DFT results

At the r2SCAN+rVV10 level, CsKSnTeSe2 in P-1 shows an energy above hull of 20 meV/atom, a cohesive energy of 3.17 eV/atom, a density of 4.17 g/cm³ and a formation energy with spin-orbit coupling of -0.988 eV/atom.

At the DFT (r2SCAN) level, TiSn2O6 in P42/mnm shows an energy above hull of 33 meV/atom, a cohesive energy of 5.46 eV/atom, a density of 6.10 g/cm³ and a formation energy with spin-orbit coupling of -2.317 eV/atom.

At the DFT (r2SCAN) level, CuV4O11 in Cm shows an energy above hull of 35 meV/atom, a cohesive energy of 5.61 eV/atom and a density of 4.01 g/cm³.

According to r2SCAN+rVV10, Cs2KAlSb2 in Ibam has an energy above hull of 0.0 meV/atom, a cohesive energy of 2.59 eV/atom, a density of 3.98 g/cm³ and a formation energy with spin-orbit coupling of -0.618 eV/atom.

At the r2SCAN+rVV10 level, NaSrBr2Cl in Cmcm shows an energy above hull of 24 meV/atom, a cohesive energy of 3.79 eV/atom and a density of 3.68 g/cm³.

At the DFT (r2SCAN) level, NaGa(SeO3)2 in Pnma shows an energy above hull of 0.0 meV/atom, a cohesive energy of 3.97 eV/atom and a density of 4.43 g/cm³.

At the r2SCAN+U level, Tl3Cd2NiF9 in P-3m1 shows an energy above hull of 0.0 meV/atom, a density of 7.47 g/cm³ and a formation energy with spin-orbit coupling of -2.202 eV/atom.

According to r2SCAN+rVV10, Y7CoCl12 in R-3 has an energy above hull of 8 meV/atom, a cohesive energy of 4.78 eV/atom and a density of 3.39 g/cm³.

According to r2SCAN+rVV10, Tl3NpSb2Te6 in C2/m has an energy above hull of 10 meV/atom, a cohesive energy of 3.21 eV/atom, a density of 7.50 g/cm³ and a formation energy with spin-orbit coupling of -0.439 eV/atom.

According to DFT (r2SCAN), KTlV2O6 in C2/c has an energy above hull of 14 meV/atom, a cohesive energy of 5.24 eV/atom, a density of 4.19 g/cm³ and a formation energy with spin-orbit coupling of -2.292 eV/atom.

According to r2SCAN+U+rVV10, GaTiSnCl6 in C2 has an energy above hull of 85 meV/atom, a density of 3.02 g/cm³ and a formation energy with spin-orbit coupling of -1.340 eV/atom.

At the r2SCAN+rVV10 level, C2HAg2ClN2S2 in P21/c shows an energy above hull of 254 meV/atom, a cohesive energy of 4.11 eV/atom and a density of 3.73 g/cm³.

At the r2SCAN+rVV10 level, WTeSe3Br in P-1 shows an energy above hull of 44 meV/atom, a cohesive energy of 3.77 eV/atom, a density of 6.48 g/cm³ and a formation energy with spin-orbit coupling of -0.336 eV/atom.

At the DFT (r2SCAN) level, KGa2VO6 in C2/c shows an energy above hull of 59 meV/atom, a cohesive energy of 5.08 eV/atom and a density of 3.74 g/cm³.

At the DFT (r2SCAN) level, AmMoO4Br in P-1 shows an energy above hull of 0.0 meV/atom, a cohesive energy of 5.37 eV/atom, a density of 6.13 g/cm³ and a formation energy with spin-orbit coupling of -2.450 eV/atom.

According to r2SCAN+rVV10, Tl2PbAuBr6 in P-1 has an energy above hull of 93 meV/atom, a cohesive energy of 2.73 eV/atom, a density of 6.43 g/cm³ and a formation energy with spin-orbit coupling of -0.618 eV/atom.

At the DFT (r2SCAN) level, LiBaNb2O6F in I-4m2 shows an energy above hull of 46 meV/atom, a cohesive energy of 6.21 eV/atom and a density of 4.78 g/cm³.

At the r2SCAN+rVV10 level, Tl4Dy3TmS8 in R-3m (remark: 4f levels left out) shows an energy above hull of 1 meV/atom, a density of 7.06 g/cm³ and a formation energy with spin-orbit coupling of -1.703 eV/atom.

At the DFT (r2SCAN) level, CuHgPu2O8 in Pm shows an energy above hull of 81 meV/atom, a cohesive energy of 4.71 eV/atom, a density of 9.04 g/cm³ and a formation energy with spin-orbit coupling of -1.974 eV/atom.

At the r2SCAN+U level, NaPu2F9 in Cc shows an energy above hull of 0.0 meV/atom and a density of 6.86 g/cm³.

At the r2SCAN+rVV10 level, C19H16ClNO in P-1 shows an energy above hull of 224 meV/atom, a cohesive energy of 5.13 eV/atom and a density of 1.43 g/cm³.

According to r2SCAN+rVV10, Ca5Sn2Bi2 in Cmce has an energy above hull of 47 meV/atom, a cohesive energy of 3.45 eV/atom, a density of 5.02 g/cm³ and a formation energy with spin-orbit coupling of -0.890 eV/atom.

At the r2SCAN+rVV10 level, Gd2SiAt2 in P-3m1 shows an energy above hull of 0.0 meV/atom, a density of 7.34 g/cm³ and a formation energy with spin-orbit coupling of -1.059 eV/atom.

At the r2SCAN+rVV10 level, Ag2SnTe3 in Cc shows an energy above hull of 39 meV/atom, a cohesive energy of 3.01 eV/atom, a density of 6.05 g/cm³ and a formation energy with spin-orbit coupling of -0.116 eV/atom.

At the r2SCAN+rVV10 level, C9H13ClN2O6 in P21 shows an energy above hull of 270 meV/atom, a cohesive energy of 4.57 eV/atom and a density of 1.58 g/cm³.

According to r2SCAN+U+rVV10, Li2Mn2Br7 in C2/m has an energy above hull of 119 meV/atom and a density of 3.52 g/cm³.

At the r2SCAN+rVV10 level, C11H15FN2O5 in C2 shows an energy above hull of 236 meV/atom, a cohesive energy of 4.68 eV/atom and a density of 1.52 g/cm³.

According to r2SCAN+rVV10, Cs3VO3Se in P21/m has an energy above hull of 0.0 meV/atom, a cohesive energy of 4.52 eV/atom and a density of 4.56 g/cm³.

According to r2SCAN+rVV10, TlMnGaSe3 in P21/m has an energy above hull of 86 meV/atom, a cohesive energy of 3.50 eV/atom, a density of 6.03 g/cm³ and a formation energy with spin-orbit coupling of -0.651 eV/atom.

At the DFT (r2SCAN) level, Ba3YbRuIrO9 in P63mc shows an energy above hull of 0.0 meV/atom, a cohesive energy of 5.53 eV/atom, a density of 7.89 g/cm³ and a formation energy with spin-orbit coupling of -2.401 eV/atom.

At the DFT (r2SCAN) level, Na2CdSiO4 in I-4 shows an energy above hull of 23 meV/atom, a cohesive energy of 4.61 eV/atom and a density of 3.80 g/cm³.

At the r2SCAN+rVV10 level, CsTe2Se in P-1 shows an energy above hull of 83 meV/atom, a cohesive energy of 2.69 eV/atom, a density of 4.81 g/cm³ and a formation energy with spin-orbit coupling of -0.569 eV/atom.